Simulation summary

r2SCAN predicts that As5Ni3 in Cmc21 has a unit cell volume of 505.9 Å³ and a number of formula units Z of 4.